Simulation summary

When p-type carriers in AgCuInGaTe4 [I-4] is calculated with HSE06 + spin-orbit coupling, the (S²σ/τ)_max at T = 300 K is 5.1 ×10¹⁰ W/(m K² s), the (S²σ/τ)_max at T = 600 K is 15 ×10¹⁰ W/(m K² s) and the (S²σ/τ)_max at T = 900 K is 29 ×10¹⁰ W/(m K² s).

We ran HSE06 + spin-orbit coupling on p-type carriers in RbPbPS4 [P212121] and found that its (S²σ/τ)_max at T = 300 K is 14 ×10¹⁰ W/(m K² s), its (S²σ/τ)_max at T = 600 K is 20 ×10¹⁰ W/(m K² s) and its (S²σ/τ)_max at T = 900 K is 25 ×10¹⁰ W/(m K² s).

When p-type carriers in barium metavanadate [P-31m] is calculated with HSE06 + spin-orbit coupling, the (S²σ/τ)_max at T = 300 K is 8.4 ×10¹⁰ W/(m K² s), the (S²σ/τ)_max at T = 600 K is 24 ×10¹⁰ W/(m K² s) and the (S²σ/τ)_max at T = 900 K is 36 ×10¹⁰ W/(m K² s).

When p-type carriers in Rb2U3O8(TeO3)2 [P-1] is calculated with HSE06 + spin-orbit coupling, the (S²σ/τ)_max at T = 300 K is 5.4 ×10¹⁰ W/(m K² s), the (S²σ/τ)_max at T = 600 K is 6.8 ×10¹⁰ W/(m K² s) and the (S²σ/τ)_max at T = 900 K is 6.2 ×10¹⁰ W/(m K² s).

When p-type carriers in Al7BN8 [Cm] is calculated with HSE06 + spin-orbit coupling, the peak thermoelectric power factor per relaxation time at 300 K for a thermopower magnitude of 100 μV/K or more is 7.8 ×10¹⁰ W/(m K² s).

When holes in Y2(CN2)3 [C2/m] is calculated with r²SCAN + spin-orbit coupling, the (S²σ/τ)_max at T = 300 K is 9.4 ×10¹⁰ W/(m K² s), the (S²σ/τ)_max at T = 600 K is 19 ×10¹⁰ W/(m K² s) and the (S²σ/τ)_max at T = 900 K is 26 ×10¹⁰ W/(m K² s).

We ran r²SCAN + spin-orbit coupling on p-type carriers in HgP2 (mercury phosphide) [P63/mmc] (remark: The undoped crystal's own electrons and holes change the coefficient by 10 μV/K or more up to 10¹⁹ per cm³ at 600 K and up to 10²⁰ at 900 K, and the second set's often at heavier doping and lower temperature too. Those values, of which some even have their sign reversed, hang on the gap, and on giving electrons and holes the same relaxation time. r2SCAN usually makes a gap too narrow. HSE06 gives these bands a gap of 0.27 eV) and found that its (S²σ/τ)_max at T = 300 K is 61 ×10¹⁰ W/(m K² s), its (S²σ/τ)_max at T = 600 K is 140 ×10¹⁰ W/(m K² s) and its (S²σ/τ)_max at T = 900 K is 210 ×10¹⁰ W/(m K² s).

We ran HSE06 + spin-orbit coupling on p-type carriers in TeOF2 [P21] and found that its (S²σ/τ)_max at T = 300 K is 6.9 ×10¹⁰ W/(m K² s), its (S²σ/τ)_max at T = 600 K is 13 ×10¹⁰ W/(m K² s) and its (S²σ/τ)_max at T = 900 K is 15 ×10¹⁰ W/(m K² s).

When n-type conduction in K2AgBi intermetallic [Cmcm] is calculated with HSE06 + spin-orbit coupling, the peak thermoelectric power factor per relaxation time at 300 K for a thermopower magnitude of 100 μV/K or more is 1.7 ×10¹⁰ W/(m K² s) and the peak thermoelectric power factor per relaxation time at 600 K for a thermopower magnitude of 100 μV/K or more is 7.8 ×10¹⁰ W/(m K² s).

When p-type carriers in hexalithium uranate [R-3m] is calculated with r²SCAN + spin-orbit coupling, the peak thermoelectric power factor per relaxation time at 300 K for a thermopower magnitude of 100 μV/K or more is 6.8 ×10¹⁰ W/(m K² s).

We ran r²SCAN + spin-orbit coupling on p-type carriers in Hg2As3Br [C2/c] (remark: The undoped crystal's own electrons and holes change the coefficient by 10 μV/K or more up to 10¹⁸ per cm³ at 900 K, and the second set's often at heavier doping and lower temperature too. Those values hang on the gap, and on giving electrons and holes the same relaxation time. r2SCAN usually makes a gap too narrow. HSE06 gives these bands a gap of 1.45 eV) and found that its peak thermoelectric power factor per relaxation time at 300 K for a thermopower magnitude of 100 μV/K or more is 17 ×10¹⁰ W/(m K² s).

We ran r²SCAN + spin-orbit coupling on n-type conduction in Cu2Al2Te3Se [C2] and found that its peak thermoelectric power factor per relaxation time at 300 K for a thermopower magnitude of 100 μV/K or more is 1.6 ×10¹⁰ W/(m K² s) and its peak thermoelectric power factor per relaxation time at 600 K for a thermopower magnitude of 100 μV/K or more is 33 ×10¹⁰ W/(m K² s).

When n-type conduction in Cs2GeSe4 [C2/m] is calculated with HSE06 + spin-orbit coupling, the (S²σ/τ)_max at T = 300 K is 12 ×10¹⁰ W/(m K² s), the (S²σ/τ)_max at T = 600 K is 17 ×10¹⁰ W/(m K² s) and the (S²σ/τ)_max at T = 900 K is 20 ×10¹⁰ W/(m K² s).

When n-type conduction in Ba2SnSe2S2 [P21/m] is calculated with HSE06 + spin-orbit coupling, the peak thermoelectric power factor per relaxation time at 300 K for a thermopower magnitude of 100 μV/K or more is 2.9 ×10¹⁰ W/(m K² s) and the peak thermoelectric power factor per relaxation time at 600 K for a thermopower magnitude of 100 μV/K or more is 16 ×10¹⁰ W/(m K² s).

We ran r²SCAN + spin-orbit coupling on electrons in BaBi2Nb2O9 [I4/mmm] and found that its (S²σ/τ)_max at T = 300 K is 8.4 ×10¹⁰ W/(m K² s), its (S²σ/τ)_max at T = 600 K is 25 ×10¹⁰ W/(m K² s) and its (S²σ/τ)_max at T = 900 K is 43 ×10¹⁰ W/(m K² s).

We ran r²SCAN + spin-orbit coupling on p-type carriers in Ag2CdGeTe2Se2 [Fmm2] (remark: The undoped crystal's own electrons and holes change the coefficient by 10 μV/K or more up to 10¹⁹ per cm³ at 300 K, up to 10²⁰ at 600 K and up to 10²⁰ at 900 K, and the second set's often at heavier doping and lower temperature too. Those values, of which some even have their sign reversed, hang on the gap, and on giving electrons and holes the same relaxation time. r2SCAN usually makes a gap too narrow. HSE06 gives these bands a gap of 0.41 eV) and found that its peak thermoelectric power factor per relaxation time at 300 K for a thermopower magnitude of 100 μV/K or more is 16 ×10¹⁰ W/(m K² s).

We ran r²SCAN + spin-orbit coupling on n-type conduction in 3R-molybdenum(IV) selenide [R3m] (remark: The undoped crystal's own electrons and holes change the coefficient by 10 μV/K or more up to 10¹⁸ per cm³ at 900 K, and the second set's often at heavier doping and lower temperature too. Those values hang on the gap, and on giving electrons and holes the same relaxation time. r2SCAN usually makes a gap too narrow. HSE06 gives these bands a gap of 1.37 eV) and found that its (S²σ/τ)_max at T = 300 K is 30 ×10¹⁰ W/(m K² s), its (S²σ/τ)_max at T = 600 K is 73 ×10¹⁰ W/(m K² s) and its (S²σ/τ)_max at T = 900 K is 100 ×10¹⁰ W/(m K² s).

We ran r²SCAN + spin-orbit coupling on n-type conduction in tin(II) oxide [Pmn21] and found that its (S²σ/τ)_max at T = 300 K is 8.9 ×10¹⁰ W/(m K² s), its (S²σ/τ)_max at T = 600 K is 30 ×10¹⁰ W/(m K² s) and its (S²σ/τ)_max at T = 900 K is 60 ×10¹⁰ W/(m K² s).

When electrons in K2ReH9 [P-62m] is calculated with r²SCAN + spin-orbit coupling, the (S²σ/τ)_max at T = 300 K is 19 ×10¹⁰ W/(m K² s), the (S²σ/τ)_max at T = 600 K is 25 ×10¹⁰ W/(m K² s) and the (S²σ/τ)_max at T = 900 K is 24 ×10¹⁰ W/(m K² s).

When p-type carriers in Li2In2GeS6 [Cc] is calculated with r²SCAN + spin-orbit coupling, the (S²σ/τ)_max at T = 300 K is 8.3 ×10¹⁰ W/(m K² s) and the (S²σ/τ)_max at T = 600 K is 18 ×10¹⁰ W/(m K² s).

We ran HSE06 + spin-orbit coupling on p-type carriers in AgInSeS [I212121] and found that its peak thermoelectric power factor per relaxation time at 300 K for a thermopower magnitude of 100 μV/K or more is 8.1 ×10¹⁰ W/(m K² s).

We ran HSE06 + spin-orbit coupling on n-type conduction in BaNb4O11 (barium niobium oxide) [P6322] and found that its (S²σ/τ)_max at T = 300 K is 12 ×10¹⁰ W/(m K² s), its (S²σ/τ)_max at T = 600 K is 19 ×10¹⁰ W/(m K² s) and its (S²σ/τ)_max at T = 900 K is 22 ×10¹⁰ W/(m K² s).

We ran HSE06 on n-type conduction in samarium oxide bromide [P4/nmm] and found that its (S²σ/τ)_max at T = 300 K is 24 ×10¹⁰ W/(m K² s), its (S²σ/τ)_max at T = 600 K is 60 ×10¹⁰ W/(m K² s) and its (S²σ/τ)_max at T = 900 K is 91 ×10¹⁰ W/(m K² s).

We ran HSE06 + spin-orbit coupling on p-type carriers in molybdic anhydride [Pc] and found that its (S²σ/τ)_max at T = 300 K is 30 ×10¹⁰ W/(m K² s), its (S²σ/τ)_max at T = 600 K is 61 ×10¹⁰ W/(m K² s) and its (S²σ/τ)_max at T = 900 K is 78 ×10¹⁰ W/(m K² s).

We ran r²SCAN + spin-orbit coupling on n-type conduction in CH4LiO3P [P21/c] and found that its (S²σ/τ)_max at T = 300 K is 3.2 ×10¹⁰ W/(m K² s), its (S²σ/τ)_max at T = 600 K is 8.8 ×10¹⁰ W/(m K² s) and its (S²σ/τ)_max at T = 900 K is 15 ×10¹⁰ W/(m K² s).

We ran r²SCAN + spin-orbit coupling on n-type conduction in CsPt2Se3 (cesium platinum selenide) [R-3m] (remark: The undoped crystal's own electrons and holes change the coefficient by 10 μV/K or more up to 10¹⁸ per cm³ at 900 K, and the second set's often at heavier doping and lower temperature too. Those values hang on the gap, and on giving electrons and holes the same relaxation time. r2SCAN usually makes a gap too narrow. HSE06 gives these bands a gap of 1.59 eV) and found that its (S²σ/τ)_max at T = 300 K is 9.9 ×10¹⁰ W/(m K² s), its (S²σ/τ)_max at T = 600 K is 25 ×10¹⁰ W/(m K² s) and its (S²σ/τ)_max at T = 900 K is 38 ×10¹⁰ W/(m K² s).

We ran r²SCAN + spin-orbit coupling on n-type conduction in CuMo2SbO8 [C2/c] (remark: The undoped crystal's own electrons and holes change the coefficient by 10 μV/K or more up to 10¹⁸ per cm³ at 600 K and up to 10²⁰ at 900 K, and the second set's often at heavier doping and lower temperature too. Those values hang on the gap, and on giving electrons and holes the same relaxation time. r2SCAN usually makes a gap too narrow. HSE06 gives these bands a gap of 1.51 eV) and found that its (S²σ/τ)_max at T = 300 K is 10 ×10¹⁰ W/(m K² s), its (S²σ/τ)_max at T = 600 K is 17 ×10¹⁰ W/(m K² s) and its (S²σ/τ)_max at T = 900 K is 20 ×10¹⁰ W/(m K² s).

When n-type conduction in barium fluorotitanate [R-3m] is calculated with HSE06 + spin-orbit coupling (remark: The electrons are so heavy that they may hop rather than move in bands, which the calculation assumes), the (S²σ/τ)_max at T = 300 K is 8.5 ×10¹⁰ W/(m K² s), the (S²σ/τ)_max at T = 600 K is 5.7 ×10¹⁰ W/(m K² s) and the (S²σ/τ)_max at T = 900 K is 3.9 ×10¹⁰ W/(m K² s).

We ran HSE06 + spin-orbit coupling on n-type conduction in Sr3CaO4 (strontium calcium oxide) [Pm-3m] and found that its (S²σ/τ)_max at T = 300 K is 11 ×10¹⁰ W/(m K² s), its (S²σ/τ)_max at T = 600 K is 30 ×10¹⁰ W/(m K² s) and its (S²σ/τ)_max at T = 900 K is 55 ×10¹⁰ W/(m K² s).

We ran r²SCAN + spin-orbit coupling on holes in Zn2SnGeN4 [Pmn21] (remark: The undoped crystal's own electrons and holes change the coefficient by 10 μV/K or more up to 10¹⁸ per cm³ at 900 K, and the second set's often at heavier doping and lower temperature too. Those values hang on the gap, and on giving electrons and holes the same relaxation time. r2SCAN usually makes a gap too narrow. HSE06 gives these bands a gap of 1.94 eV) and found that its (S²σ/τ)_max at T = 300 K is 6.4 ×10¹⁰ W/(m K² s), its (S²σ/τ)_max at T = 600 K is 27 ×10¹⁰ W/(m K² s) and its (S²σ/τ)_max at T = 900 K is 51 ×10¹⁰ W/(m K² s).

When n-type conduction in karrooite (magnesium dititanate) is calculated with HSE06 + spin-orbit coupling, the (S²σ/τ)_max at T = 300 K is 13 ×10¹⁰ W/(m K² s), the (S²σ/τ)_max at T = 600 K is 25 ×10¹⁰ W/(m K² s) and the (S²σ/τ)_max at T = 900 K is 35 ×10¹⁰ W/(m K² s).

When n-type conduction in C10H16O10Zn [P-1] is calculated with HSE06 + spin-orbit coupling, the (S²σ/τ)_max at T = 300 K is 7.3 ×10¹⁰ W/(m K² s), the (S²σ/τ)_max at T = 600 K is 13 ×10¹⁰ W/(m K² s) and the (S²σ/τ)_max at T = 900 K is 16 ×10¹⁰ W/(m K² s).